- LaPd2Zn10 in Fmmm: DFT-r2SCAN convex hull distance ΔE_hull 88 meV atom⁻¹, atomisation energy per atom 2.38 eV per atom, DOS(E_F) 0.46 per eV per atom, bare electronic specific heat coefficient γ 14.2 mJ/(mol K²), ρ 7.97 g/cm³
- Nb3P2 in Pnma: DFT-r2SCAN convex hull distance ΔE_hull 33 meV atom⁻¹, atomisation energy per atom 6.19 eV per atom, DOS(E_F) 0.52 per eV per atom, bare electronic specific heat coefficient γ 6.10 mJ/(mol K²), ρ 7.11 g/cm³
- Yb2Cu(BO3)2 in C2/m: DFT-r2SCAN convex hull distance ΔE_hull 211 meV atom⁻¹, atomisation energy per atom 6.05 eV per atom, DOS(E_F) 1.06 per eV per atom, bare electronic specific heat coefficient γ 27.4 mJ/(mol K²), ρ 7.42 g/cm³, SOC-corrected formation energy -2.659 eV per atom
- Y2ScInC in P4/mmm: DFT-r2SCAN convex hull distance ΔE_hull 18 meV atom⁻¹, atomisation energy per atom 5.17 eV per atom, DOS(E_F) 0.10 per eV per atom, bare electronic specific heat coefficient γ 1.15 mJ/(mol K²), ρ 5.25 g/cm³
- ZrCuAu in P-6m2: DFT-r2SCAN convex hull distance ΔE_hull 55 meV atom⁻¹, atomisation energy per atom 4.73 eV per atom, DOS(E_F) 0.59 per eV per atom, bare electronic specific heat coefficient γ 4.17 mJ/(mol K²), ρ 11.51 g/cm³, SOC-corrected formation energy -0.420 eV per atom
- Cu2AuSi in Pmm2: DFT-r2SCAN convex hull distance ΔE_hull 98 meV atom⁻¹, atomisation energy per atom 3.93 eV per atom, DOS(E_F) 0.28 per eV per atom, bare electronic specific heat coefficient γ 2.64 mJ/(mol K²), ρ 10.75 g/cm³, SOC-corrected formation energy 0.030 eV per atom
- WRhPd in Cmcm: DFT-r2SCAN convex hull distance ΔE_hull 15 meV atom⁻¹, atomisation energy per atom 5.99 eV per atom, DOS(E_F) 0.59 per eV per atom, bare electronic specific heat coefficient γ 4.20 mJ/(mol K²), ρ 14.96 g/cm³, SOC-corrected formation energy -0.144 eV per atom
- TiCu5Sn2 in P4/mmm: DFT-r2SCAN convex hull distance ΔE_hull 72 meV atom⁻¹, atomisation energy per atom 3.86 eV per atom, DOS(E_F) 0.32 per eV per atom, bare electronic specific heat coefficient γ 6.08 mJ/(mol K²), ρ 8.56 g/cm³, SOC-corrected formation energy -0.021 eV per atom
- SrLaPd2P2 in P63/mmc: DFT-r2SCAN convex hull distance ΔE_hull 9 meV atom⁻¹, atomisation energy per atom 4.74 eV per atom, DOS(E_F) 0.22 per eV per atom, bare electronic specific heat coefficient γ 3.12 mJ/(mol K²), ρ 6.42 g/cm³
- Hf3O in P6322: DFT-r2SCAN convex hull distance ΔE_hull 12 meV atom⁻¹, atomisation energy per atom 6.94 eV per atom, DOS(E_F) 0.54 per eV per atom, bare electronic specific heat coefficient γ 5.12 mJ/(mol K²), ρ 13.37 g/cm³, SOC-corrected formation energy -1.452 eV per atom
- Ba2Pt3AgGa4 in P-4m2: DFT-r2SCAN convex hull distance ΔE_hull 39 meV atom⁻¹, atomisation energy per atom 4.27 eV per atom, DOS(E_F) 0.55 per eV per atom, bare electronic specific heat coefficient γ 13.0 mJ/(mol K²), ρ 9.64 g/cm³, SOC-corrected formation energy -0.721 eV per atom
- LaY3Mg6 in P21/m: DFT-r2SCAN convex hull distance ΔE_hull 41 meV atom⁻¹, atomisation energy per atom 2.74 eV per atom, DOS(E_F) 0.79 per eV per atom, bare electronic specific heat coefficient γ 18.6 mJ/(mol K²), ρ 3.34 g/cm³
- Ti2Nb2Ni2C in I-4m2: DFT-r2SCAN convex hull distance ΔE_hull 8 meV atom⁻¹, atomisation energy per atom 6.08 eV per atom, DOS(E_F) 0.90 per eV per atom, bare electronic specific heat coefficient γ 14.84 mJ/(mol K²), ρ 7.15 g/cm³
- NbGa in Cmcm: DFT-r2SCAN convex hull distance ΔE_hull 9 meV atom⁻¹, atomisation energy per atom 5.05 eV per atom, DOS(E_F) 0.24 per eV per atom, bare electronic specific heat coefficient γ 1.12 mJ/(mol K²), ρ 8.20 g/cm³
- Ca4Pd5P5 in Cmcm: DFT-r2SCAN convex hull distance ΔE_hull 1 meV atom⁻¹, atomisation energy per atom 4.34 eV per atom, DOS(E_F) 0.34 per eV per atom, bare electronic specific heat coefficient γ 11.3 mJ/(mol K²), ρ 5.40 g/cm³
- Y3Ag4In2 in C2/m: DFT-r2SCAN convex hull distance ΔE_hull 41 meV atom⁻¹, atomisation energy per atom 3.59 eV per atom, DOS(E_F) 0.55 per eV per atom, bare electronic specific heat coefficient γ 11.70 mJ/(mol K²), ρ 7.42 g/cm³
- Li4Th3Si4 in Immm: DFT-r2SCAN convex hull distance ΔE_hull 0.0 meV atom⁻¹, atomisation energy per atom 4.44 eV per atom, DOS(E_F) 0.36 per eV per atom, bare electronic specific heat coefficient γ 9.5 mJ/(mol K²), ρ 6.43 g/cm³, SOC-corrected formation energy -0.555 eV per atom
- Tc8N in P-3m1: DFT-r2SCAN convex hull distance ΔE_hull 12 meV atom⁻¹, atomisation energy per atom 6.17 eV per atom, DOS(E_F) 0.74 per eV per atom, bare electronic specific heat coefficient γ 15.75 mJ/(mol K²), ρ 11.04 g/cm³
- YInBi2 in P4/mmm: r2SCAN+rVV10 convex hull distance ΔE_hull 150 meV atom⁻¹, atomisation energy per atom 3.46 eV per atom, DOS(E_F) 0.56 per eV per atom, bare electronic specific heat coefficient γ 5.28 mJ/(mol K²), ρ 9.26 g/cm³, SOC-corrected formation energy -0.433 eV per atom
- Mn2Rh9Ir in P4/mmm: DFT-r2SCAN convex hull distance ΔE_hull 14 meV atom⁻¹, atomisation energy per atom 5.37 eV per atom, DOS(E_F) 1.00 per eV per atom, bare electronic specific heat coefficient γ 28.3 mJ/(mol K²), ρ 12.35 g/cm³, SOC-corrected formation energy -0.156 eV per atom
- La3Mn2Sn7 in Cmmm: DFT-r2SCAN convex hull distance ΔE_hull 46 meV atom⁻¹, atomisation energy per atom 3.96 eV per atom, DOS(E_F) 0.43 per eV per atom, bare electronic specific heat coefficient γ 12.2 mJ/(mol K²), ρ 7.08 g/cm³, SOC-corrected formation energy -0.539 eV per atom
- CaAgIn3 in P21/m: DFT-r2SCAN convex hull distance ΔE_hull 52 meV atom⁻¹, atomisation energy per atom 2.76 eV per atom, DOS(E_F) 0.32 per eV per atom, bare electronic specific heat coefficient γ 3.85 mJ/(mol K²), ρ 6.57 g/cm³
- CuNb3Se6 in P63/mcm: DFT-r2SCAN convex hull distance ΔE_hull 24 meV atom⁻¹, atomisation energy per atom 4.73 eV per atom, DOS(E_F) 0.65 per eV per atom, bare electronic specific heat coefficient γ 15.4 mJ/(mol K²), ρ 6.62 g/cm³
- Y4Mg3Ni2 in P2/m: DFT-r2SCAN convex hull distance ΔE_hull 0.0 meV atom⁻¹, atomisation energy per atom 3.68 eV per atom, DOS(E_F) 0.70 per eV per atom, bare electronic specific heat coefficient γ 14.85 mJ/(mol K²), ρ 4.19 g/cm³
- La3Ga2Al in P4/mmm: DFT-r2SCAN convex hull distance ΔE_hull 75 meV atom⁻¹, atomisation energy per atom 4.05 eV per atom, DOS(E_F) 0.36 per eV per atom, bare electronic specific heat coefficient γ 5.16 mJ/(mol K²), ρ 5.95 g/cm³
- In2NpBr3F3 in Imm2: DFT-r2SCAN convex hull distance ΔE_hull 214 meV atom⁻¹, atomisation energy per atom 3.91 eV per atom, DOS(E_F) 0.51 per eV per atom, bare electronic specific heat coefficient γ 10.71 mJ/(mol K²), ρ 6.20 g/cm³
- Ta2NiS4 in P-3m1: r2SCAN+rVV10 convex hull distance ΔE_hull 66 meV atom⁻¹, atomisation energy per atom 5.89 eV per atom, DOS(E_F) 0.18 per eV per atom, bare electronic specific heat coefficient γ 3.01 mJ/(mol K²), ρ 7.88 g/cm³, SOC-corrected formation energy -1.047 eV per atom
- Hf2Ni2Sn in Cmmm: DFT-r2SCAN convex hull distance ΔE_hull 75 meV atom⁻¹, atomisation energy per atom 5.59 eV per atom, DOS(E_F) 0.49 per eV per atom, bare electronic specific heat coefficient γ 5.80 mJ/(mol K²), ρ 11.46 g/cm³, SOC-corrected formation energy -0.536 eV per atom
- MgTi2Ni2 in P4/mbm: DFT-r2SCAN convex hull distance ΔE_hull 21 meV atom⁻¹, atomisation energy per atom 4.38 eV per atom, DOS(E_F) 0.59 per eV per atom, bare electronic specific heat coefficient γ 7.00 mJ/(mol K²), ρ 5.41 g/cm³
- Co4Ga in P-1: DFT-r2SCAN convex hull distance ΔE_hull 52 meV atom⁻¹, atomisation energy per atom 4.37 eV per atom, DOS(E_F) 0.69 per eV per atom, bare electronic specific heat coefficient γ 8.20 mJ/(mol K²), ρ 8.90 g/cm³
- BaPdBi3 in Pmn21: r2SCAN+rVV10 convex hull distance ΔE_hull 64 meV atom⁻¹, atomisation energy per atom 3.42 eV per atom, DOS(E_F) 0.50 per eV per atom, bare electronic specific heat coefficient γ 5.90 mJ/(mol K²), ρ 9.42 g/cm³, SOC-corrected formation energy -0.549 eV per atom
- Ta5Mo4Pt in P4/mmm: DFT-r2SCAN convex hull distance ΔE_hull 44 meV atom⁻¹, atomisation energy per atom 7.08 eV per atom, DOS(E_F) 0.55 per eV per atom, bare electronic specific heat coefficient γ 13.0 mJ/(mol K²), ρ 14.76 g/cm³, SOC-corrected formation energy -0.290 eV per atom